Simulation summary

Formula; Space group; Functional; Result
silicon (Si); P2_1/m; modified Tersoff (force field); "unit cell volume 206.9 Å³; number of atoms in the cell 10"
Mg2TiHfO6; R3; SevenNet-l3i5+D3(BJ) (machine-learned potential); "cell volume (hexagonal axes) 325.6 Å³; number of formula units Z 3; volume per atom 10.85 Å³"
Hf10B3Te6; R-3m; r²SCAN+rVV10; "unit cell volume (hexagonal axes) 1203 Å³; number of formula units Z 3"
YLuAl2O6; R32; MACE-MPA-0 (machine-learned potential); conventional cell volume (hexagonal axes, 30 atoms) 305.6 Å³
Al2MoTe4; P2_1/m; r²SCAN+rVV10; "unit-cell volume (Z = 6) 1380 Å³; volume per atom 32.86 Å³"
CaPd2P2; I4/mmm; r2SCAN; "unit cell volume 166.9 Å³; number of atoms in the cell 10; volume per atom 16.69 Å³"
Pb2Ge3C; Cm; r2SCAN; "unit cell volume 288.3 Å³; number of atoms in the cell 12; volume per atom 24.02 Å³"
Al2Ge4O11; P-1; r²SCAN+rVV10; "conventional cell volume 227.8 Å³; number of formula units Z 1"
Sr2Pd2In; C2/c; r2SCAN; "conventional cell volume 514.0 Å³; number of formula units Z 4; volume per atom 25.70 Å³"
Zn5Se2Te3; I-4m2; LDA; unit cell volume (20 atoms) 510.2 Å³
ScHfN2; P4/mmm; PBEsol; "unit cell volume (4 atoms) 44.85 Å³; volume per atom 11.21 Å³"
Co3Pt; Cmmm; r2SCAN; cell volume (Z = 2) 98.08 Å³
Lu2Y; R-3m; PET-MAD-S 1.6 (machine-learned potential); "unit-cell volume (hexagonal axes) 269.1 Å³; number of formula units Z 3"
Cd2InPN4; Pmn2_1; PET-OMat-S (machine-learned potential); conventional cell volume (Z = 2) 221.7 Å³
Ga3BN4; Cm; HSE06; "cell volume 158.2 Å³; number of formula units Z 2; volume per atom 9.890 Å³"
Ac2SeSF2; P-3m1; r2SCAN; volume of the conventional unit cell (Z = 1) 134.3 Å³